Calculated properties

Within LDA, GeBiSbSe₄ (I4̄m2, No. 119) is found to have a volume of the conventional unit cell (14 atoms) of 360.8 Å³.

Ga₃As₂Sb (P2/m, No. 10) was studied in PBEsol, where its volume of the conventional unit cell (Z = 2) equals 242.7 Å³ and its volume per atom equals 20.23 Å³.

the Zr-Cu-Al compound Zr₂CuAl₄ (Cmcm, No. 63) was studied in r2SCAN, where its volume of the conventional unit cell (28 atoms) equals 478.5 Å³ and its volume per atom equals 17.09 Å³.

SrHo₂Te₄ (strontium holmium telluride) (R3̄m, No. 166) was studied in r2SCAN+rVV10, where its volume of the conventional unit cell (hexagonal axes) equals 728.7 Å³ and its number of formula units Z equals 3.

U₂CoPtGe (uranium cobalt platinum germanide) (Pmc2₁, No. 26) was studied in PBEsol, where its volume of the conventional unit cell equals 174.9 Å³, its number of atoms in the cell equals 10 and its volume per atom equals 17.49 Å³.

Within PET-OMAD-S (machine-learned potential), the Hf-Pd-In compound HfPd₂In (Fm3̄m, No. 225) is found to have a volume of the conventional unit cell of 275.3 Å³ and a number of formula units Z of 4.

SiSn (Pnnm, No. 58) was studied in PBEsol, where its volume of the conventional unit cell equals 213.9 Å³ and its number of formula units Z equals 4.

Within PET-OMat-S (machine-learned potential), Co₂PtNiSi₄ (cobalt platinum nickel silicide) (Amm2, No. 38) is found to have a volume of the conventional unit cell (16 atoms) of 196.2 Å³ and a volume per atom of 12.26 Å³.

BaBr₂F₈ (barium tetrafluoridobromate(III)) (I422, No. 97) was studied in PBEsol, where its volume of the conventional unit cell equals 420.0 Å³ and its number of formula units Z equals 2.

Within r2SCAN, Cu2MoO6 (Fddd) is found to have a volume of the conventional unit cell of 1656 Å³ and a number of formula units Z of 16.

Within PBEsol, AlWCO (P3m1, No. 156) is found to have a volume of the conventional unit cell (Z = 1) of 46.12 Å³ and a volume per atom of 11.53 Å³.

Within PBE+U, Ca2FeF6 (Cmce) is found to have a volume of the conventional unit cell of 485.3 Å³ and a number of formula units Z of 4.

Within PBE, LiTi₂O₄ spinel is found to have a volume of the conventional unit cell (56 atoms) of 601.1 Å³ and a volume per atom of 10.73 Å³.

Ti₃GaB₈ (titanium gallium boride) (P6/mmm, No. 191) was studied in r2SCAN, where its volume of the conventional unit cell (12 atoms) equals 103.3 Å³ and its volume per atom equals 8.610 Å³.

the Co-Pt-Cu compound CoPt₂Cu (P6̄m2, No. 187) was studied in EAM (force field), where its volume of the conventional unit cell equals 50.70 Å³ and its number of atoms in the cell equals 4.

Within SevenNet-0 (machine-learned potential), the V-Rh compound V₂Rh (I4/mmm, No. 139) is found to have a volume of the conventional unit cell of 82.00 Å³, a number of formula units Z of 2 and a volume per atom of 13.67 Å³.